Calculated properties

According to GGA-PBEsol, tetragonal tungsten molybdenum boride W2MoB2 in P4/mbm has an energy of formation of -0.4 eV/atom.